compound	symmetry	case	theory	calculated part of the energy gap E_g taken up by surface states [eV]	calculated extension of filled surface states into the gap from the valence band edge [eV]	calculated extent of unoccupied surface states into the band gap [eV]
MgSrSbCl	R-3m, #166	face: (1 1 0), atoms: as cut	a search for surface states (r²SCAN+rVV10)	0.35	0.00	0.35